Calculated properties

Sm2O2CN2 (P-3m1, no. 164), N vacancy defect by DD-RSH-CAM (remark: further charges may be stable; 4f levels left out) -> transition level above valence band (-2/-3) 5.67 eV, transition level below conduction band (-2/-3) 0.43 eV
Al3Ir (P63/mmc, no. 194) by r2SCAN -> electron phonon coupling lambda 0.59, three lowest branches share of lambda 41 %, superconducting temperature 2.0 K, superconducting temperature anisotropic 3.4 K, superconducting temperature by McMillan's formula 2.4 K, superconducting temperature by Allen and Dynes formula 2.5 K
AlAu4Mn2Mg (P4/mmm, no. 123) by r2SCAN -> energy of formation -0.42 eV/atom
ordered Ba0.5Sr0.5Ga2 (Immm, no. 71) by r2SCAN -> elastic constant (C11) 101 GPa, elastic constant (C12) 27.0 GPa, elastic constant (C13) 17.4 GPa, elastic constant (C22) 105 GPa, elastic constant (C23) 16.0 GPa, elastic constant (C33) 78.8 GPa